Simulation summary

According to Meep, on r2SCAN, full-Heusler Fe2SiV has an image contrast of the mask's dense lines of 95.1 % and a best focus (BF) difference between two pitches on the photomask of 6.4 nm.